## LiSi in I41/a
r²SCAN results
λ<sub>dip</sub> (reflectance): 410 nm
R at the reflectance dip: 47 %